First-principles data

r2SCAN+U run on Co₄K₆O₁₁ in C2/m, monoclinic finished: highest magnetic moment on any atom = 2.85 μ_B, μ0M = 0.00 T, lowest energy among non-FM spin configurations, referenced to FM = -335 meV per magnetic atom
PBE+U run on Ni₅O₈ in R3̄m, rhombohedral finished: ρ = 4.95 g/cm^3
rev-vdW-DF2 run on PbO in P4/nmm, tetragonal finished: ρ = 8.95 g/cm^3, energy above the convex hull of competing phases = -192 meV/atom; vs measured: density = 9.14 g/cm³ (litharge, tetragonal, specific gravity)
the RPA on formation and cohesion (on PBEsol's orbitals) run on RhPdAs in Pnma (remark: from grey As) finished: RPA-calculated E_form = -0.48 eV/atom